Simulation summary

Crystal  Space group  Method  Sommerfeld coefficient γ [mJ/(mol K²)]
V3S2Se3Te  Cm  PBEsol+DMFT  45.369